According to PET-OMAD-S+D3(BJ) (machine-learned potential), ordered In2SSe1.5Te0.5 (Pm) has a formation energy per atom of -0.47 eV per atom.
At the r2SCAN level, TaNb2Ru8Co (Cm) shows a formation energy per atom of -0.14 eV per atom.
According to r2SCAN+rVV10, Ti3TaTe8 (R-3m) has a formation energy per atom of -0.71 eV per atom.
At the rVV10 level, BaZnF4 (Cmc21) shows a formation energy per atom of -3.26 eV per atom.
At the optB86b-vdW level, Ge3Te4 (R-3m) shows a formation energy per atom of -0.06 eV per atom.
At the r2SCAN level, Ca3LaMnBi5 (P21/m) shows a formation energy per atom of -0.81 eV per atom.
According to r2SCAN, K3SmTb2O6 (C2/m) has a formation energy per atom of -2.98 eV per atom.
According to MS-PBEl, SrBi2In2O7 (R32) has a formation energy per atom of -1.44 eV per atom.
According to r2SCAN+rVV10, TiWS3Se (R3m) has a formation energy per atom of -1.11 eV per atom.
In the lab, CsTaCl6 (phase not stated) shows a formation enthalpy of -1410 kJ/mol (single crystal, 298 K). At the HSE06 level, CsTaCl6 (C2/m) shows a formation energy per atom of -1.67 eV per atom.
At the r2SCAN+U level, FeSbF4 (C2/m) shows a formation energy per atom of -2.10 eV per atom.
According to r2SCAN, ErRhSn (P-62m) has a formation energy per atom of -0.97 eV per atom.
According to r2SCAN, RhZnIn (Cmcm) has a formation energy per atom of -0.40 eV per atom.
According to LDA, HfPdCuIn (F-43m) has a formation energy per atom of -0.50 eV per atom.
Experimentally, Mn3Si (Fm-3m) has a formation enthalpy of -25.6 kcal/mol, or -0.278 eV/atom (298 K). According to SevenNet-l3i5 (machine-learned potential), Heusler-type Mn3Si has a formation energy per atom of -0.36 eV per atom.
According to HSE06, In4NSbAs2 (Pmm2) has a formation energy per atom of -0.07 eV per atom.
At the r2SCAN level, Sr2CuZn7 (P-4m2) shows a formation energy per atom of -0.20 eV per atom.
Measurements on TiO2 (phase not stated) find a formation enthalpy of -938.7 kJ/mol (298 K). According to r2SCAN, TiO2 (P21/m) has a formation energy per atom of -3.26 eV per atom.
According to r2SCAN, Sr3Cu8Zn3 (Immm) has a formation energy per atom of -0.09 eV per atom.
At the r2SCAN+U level, Mo31SiO47N (P1) shows a formation energy per atom of -1.90 eV per atom.
According to HSE06+D3(BJ), NbMo3Se7Te (P3m1) (remark: doubtful: it includes the strain energy of another functional's geometry) has a formation energy per atom of -0.72 eV per atom.
According to PBEsol, ordered CuScSe1.75S0.25 (Imm2) has a formation energy per atom of -0.97 eV per atom.
At the r2SCAN level, Pd2ZnIn (Fm-3m) shows a formation energy per atom of -0.56 eV per atom.
According to MACE-MPA-0 (machine-learned potential), Na2CdGeO4 (I-4) has a formation energy per atom of -1.74 eV per atom.